Ag2CdSiTe3S (Cm) by r2SCAN (remark: signs depend on the cell's orientation) → second-order NLO tensor element d32 85.7 pm/V, second-order NLO tensor element d11 -76.3 pm/V, second-order NLO tensor element d31 -52.4 pm/V, second-order NLO tensor element d13 -48.3 pm/V, second-order NLO tensor element d33 8.15 pm/V, second-order NLO tensor element d12 -4.45 pm/V
pyrargyrite (Ag3SbS3) (R3c) by r2SCAN (remark: signs depend on the cell's orientation) → second-order NLO tensor element d33 39.4 pm/V, second-order NLO tensor element d31 -7.94 pm/V, second-order NLO tensor element d22 -1.69 pm/V